Formula; Space group; Functional; Remark; Mixing enthalpy with respect to I4/mmm Sr4Bi2O and I4/mmm Sr4Sb2O [meV per atom]
orthorhombic Sr8Bi3SbO2; Amm2; MS-PBEl; doubtful: it includes the strain energy of another functional's geometry; -2.125